With r2SCAN, we obtain for CoFe3Ta2 (P63/mmc) a gain of a spin spiral over the lowest collinear order of 0.0 meV per magnetic atom, a twist of the spin spiral of 0 ° per nm, an angle from collinear of the spiral's nearest spins that turn of 0.00 ° and a share of a twist's cost that competing couplings take away of 60 %.